When orthorhombic CoMn5 (Cmmm) is calculated with r2SCAN, the pressure coefficient of the highest-frequency mode is 4.4 cm-1/GPa, the Grüneisen constant of the highest-frequency vibration is 1.66, the lowest mode gamma of vibrations at 50 cm-1 or higher is 0.8 and the bulk modulus is 94 GPa.
When tetragonal SnBeCu2S4 (I-42m) is calculated with r2SCAN, the pressure coefficient of the highest-frequency mode is 12.4 cm-1/GPa, the Grüneisen constant of the highest-frequency vibration is 1.88, the lowest mode gamma of vibrations at 50 cm-1 or higher is -0.3 and the bulk modulus is 82 GPa.